Simulation summary

We ran DFT-r2SCAN on CuIn4Ir (I4/mcm, No. 140) and found that its unit-cell volume is 480.5 Å³ and its number of atoms in the cell is 24.
When C32H26CoF6N2O6 (P-1, No. 2) is calculated with r2SCAN+rVV10, the unit-cell volume is 711.8 Å³, the number of atoms in the cell is 73 and the volume per atom is 9.750 Å³.
We ran RPBE on wurtzite GaAs (P63mc) and found that its unit-cell volume (Z = 2) is 97.79 Å³.
When B2O13S3Sr (Pnma, No. 62) is calculated with DFT-r2SCAN, the unit-cell volume is 890.7 Å³ and the number of atoms in the cell is 76.